- MnAg2Au2 (space group C2/m), double counting: fixed, bands: r2scan, kelvin: 600: r²SCAN+DMFT at 600 K with a fixed double counting, paramagnetic paramagnetic DMFT band gap 0.0 eV, largest long-time local moment (z component, paramagnetic DMFT) 3.86 μ_B, largest DMFT instantaneous local moment m_inst along the spin quantisation axis 3.95 μ_B
- Ni3Cu13 (space group Amm2): PBEsol+DMFT at 600 K with a fixed double counting, paramagnetic paramagnetic DMFT band gap 0.0 eV, mass renormalisation factor within DMFT 1.32, DMFT-calculated electronic heat capacity coefficient per f.u. 23.3 mJ/(mol K²), largest DMFT instantaneous local moment m_inst along the spin quantisation axis 0.98 μ_B, largest long-time local moment (z component, paramagnetic DMFT) 0.15 μ_B
- Ti4CuO2 (space group Cmcm): PBEsol+DMFT at 600 K with a fixed double counting, paramagnetic paramagnetic DMFT band gap 0.0 eV, mass renormalisation factor within DMFT 1.25, DMFT-calculated electronic heat capacity coefficient per f.u. 13.4 mJ/(mol K²), instantaneous local moment from dynamical mean-field theory 1.607 μ_B, long-lived local magnetic moment (DMFT) 0.20 μ_B
- Rb6Ti7Te14 (space group R3): r²SCAN+DMFT at 600 K with a fixed double counting, paramagnetic paramagnetic DMFT band gap 0.0 eV, largest DMFT instantaneous local moment m_inst along the spin quantisation axis 1.58 μ_B, largest long-time local moment (z component, paramagnetic DMFT) 0.69 μ_B
- Mn3C (space group P6322), double counting: fixed, bands: r2scan, kelvin: 600: r²SCAN+DMFT at 600 K with a fixed double counting, paramagnetic paramagnetic DMFT band gap 0.0 eV, long-lived local magnetic moment (DMFT) 2.24 μ_B, largest DMFT instantaneous local moment m_inst along the spin quantisation axis 2.87 μ_B
- Mn3GaN (space group Pm-3m), double counting: fixed, bands: pbesol, kelvin: 600: PBEsol+DMFT at 600 K with no U on the anions and a fixed double counting, paramagnetic paramagnetic DMFT band gap 0.0 eV, largest long-time local moment (z component, paramagnetic DMFT) 2.79 μ_B, largest DMFT instantaneous local moment m_inst along the spin quantisation axis 3.17 μ_B
- BaNi2Sb4 (space group Fddd): PBEsol+DMFT at 600 K with a fixed double counting, paramagnetic paramagnetic DMFT band gap 0.0 eV, mass renormalisation factor within DMFT 1.21, DMFT-calculated electronic heat capacity coefficient per f.u. 10.1 mJ/(mol K²), largest DMFT instantaneous local moment m_inst along the spin quantisation axis 0.95 μ_B, largest long-time local moment (z component, paramagnetic DMFT) 0.08 μ_B
- Co3Pt5 (space group Cmmm): r²SCAN+DMFT at 600 K with a fixed double counting, paramagnetic paramagnetic DMFT band gap 0.0 eV, largest DMFT instantaneous local moment m_inst along the spin quantisation axis 1.80 μ_B
- FeSiB (space group C2/m): r²SCAN+DMFT at 600 K with a fixed double counting, paramagnetic paramagnetic DMFT band gap 0.0 eV, largest DMFT instantaneous local moment m_inst along the spin quantisation axis 1.66 μ_B, long-lived local magnetic moment (DMFT) 0.45 μ_B
- Mn2ZnN (space group Cmcm): PBEsol+DMFT at 600 K with a fixed double counting, paramagnetic paramagnetic DMFT band gap 0.0 eV, largest DMFT instantaneous local moment m_inst along the spin quantisation axis 3.54 μ_B, long-lived local magnetic moment (DMFT) 3.28 μ_B
- CaCoN (space group P42/mmc), double counting: following, bands: pbesol, kelvin: 600: PBEsol+DMFT at 600 K, paramagnetic paramagnetic DMFT band gap 0.0 eV, largest long-time local moment (z component, paramagnetic DMFT) 1.58 μ_B, largest DMFT instantaneous local moment m_inst along the spin quantisation axis 1.89 μ_B
- MnNbN (space group P4/nmm), double counting: following, bands: pbesol, kelvin: 600: PBEsol+DMFT at 600 K, paramagnetic paramagnetic DMFT band gap 0.0 eV, mass renormalisation factor within DMFT 2.59, DMFT-calculated electronic heat capacity coefficient per f.u. 28.4 mJ/(mol K²), largest long-time local moment (z component, paramagnetic DMFT) 1.19 μ_B, largest DMFT instantaneous local moment m_inst along the spin quantisation axis 2.23 μ_B
- Nd3Ni2Al5 (space group Immm), double counting: fixed, bands: r2scan, kelvin: 600: r²SCAN+DMFT at 600 K with a fixed double counting, paramagnetic (remark: 4f levels left out; 4f moments left out) paramagnetic DMFT band gap 0.0 eV, mass renormalisation factor within DMFT 1.04, DMFT-calculated electronic heat capacity coefficient per f.u. 17.5 mJ/(mol K²), largest long-time local moment (z component, paramagnetic DMFT) 0.03 μ_B, largest DMFT instantaneous local moment m_inst along the spin quantisation axis 0.97 μ_B
- Co7Ge2 (space group C2/m), double counting: fixed, bands: r2scan, kelvin: 600: r²SCAN+DMFT at 600 K with a fixed double counting, paramagnetic paramagnetic DMFT band gap 0.0 eV, largest long-time local moment (z component, paramagnetic DMFT) 0.79 μ_B, largest DMFT instantaneous local moment m_inst along the spin quantisation axis 1.55 μ_B
- Ti5Sn3 (space group P63/mcm): r²SCAN+DMFT at 600 K with a fixed double counting, paramagnetic paramagnetic DMFT band gap 0.0 eV, mass renormalisation factor within DMFT 1.27, largest DMFT instantaneous local moment m_inst along the spin quantisation axis 1.64 μ_B, largest long-time local moment (z component, paramagnetic DMFT) 0.21 μ_B
- Ca2TiVN4 (space group P4mm), double counting: following, bands: r2scan, kelvin: 600: r²SCAN+DMFT at 600 K, paramagnetic paramagnetic DMFT band gap 0.0 eV, largest long-time local moment (z component, paramagnetic DMFT) 0.77 μ_B, largest DMFT instantaneous local moment m_inst along the spin quantisation axis 1.66 μ_B